monoclinic ordered Mg₀.₅Hg₀.₅Se (space group Cm, no. 8), for T = 300 K by r2SCAN+rVV10 → median free path ℓ of the phonons that carry heat 7.3 nm, median group speed of heat-conducting phonon modes 1.6 km s⁻¹, median phonon scattering time for heat-carrying modes 4.4 ps
cubic ZnTe (zinc telluride) (space group F4̄3m, no. 216), Sb substituting for Te (SbTe), under the most favorable growth conditions for the defect by r2SCAN+rVV10 with HSE06 band edges (remark: further charges may be stable) → E_form (EF at midgap) 0.14 eV
monoclinic Eu₂SiS₄ (europium thiosilicate) (space group P2₁/m, no. 11) by r2SCAN → me* 0.63 m_0
beta-zirconium (space group Im3̄m, no. 229) by r2SCAN → reflectance dip wavelength 500 nm, R_min at the reflectivity dip 40 %
CaFe2O4-type Gd₂BaO₄ by PBEsol (remark: without LO-TO splitting) → highest-frequency Γ mode without LO–TO splitting 553 cm⁻¹
WSiP3 (space group P3m1) by rev-vdW-DF2 → enthalpy of formation -0.29 eV atom⁻¹
tetragonal Sn₃Au₄Sr₂Sb (space group P4̄m2, no. 115) by r2SCAN → (ρλ)_max (worst transport axis) 34.2 ×10⁻¹⁶ Ω m²
cubic NbTi₃N₄ (space group Pm3̄m, no. 221), niobium 3d core state, reference: niobium, in space group 229 by r2SCAN → BE relative to EF 204.31 eV, shift in binding energy 2.01 eV, initial-state component of the XPS chemical shift 2.14 eV, core-level shift due to final-state effects -0.12 eV
tetragonal Ni₄CoY₂Si₃ (space group P4̄m2, no. 115), ε_[100] = +2%, uniaxial by PBEsol → volume per atom 14.5 Å³/atom
tetragonal Ni₂YLa₂ (space group P4/mbm, no. 127) by r2SCAN → (ρλ)_max (worst transport axis) 21.8 ×10⁻¹⁶ Ω m²
tetragonal V₄MgO₉ (space group P4/n, no. 85) by r2SCAN+U (remark: without scattering by spins) → lattice thermal conductivity along the a axis at 300 K from the Boltzmann transport equation with r2SCAN+U 2.04 W m-1 K-1, lattice contribution to the thermal conductivity along b at 300 K (Peierls–Boltzmann equation, r2SCAN with a Hubbard U correction) 2.04 W m-1 K-1, κph ∥ c (300 K, BTE, r2SCAN with Hubbard U) 1.31 W m-1 K-1, lattice thermal conductivity along the most conductive direction at 300 K (BTE, r2SCAN+U) 2.04 W m-1 K-1, average lattice thermal conductivity of the isotopically pure crystal at 300 K (BTE, r2SCAN+U) 1.81 W m-1 K-1
cubic GeSe (germanium selenide) (space group P2₁3, no. 198) by r2SCAN+rVV10 → density 5.34 g/cc, E_coh 3.56 eV atom⁻¹ [observed: GeSe (Pnma): cohesive energy = 642 kJ/mol (heats of formation); GeSe (orthorhombic, Pnma): density = 5.6 g/cm³ (298 K)]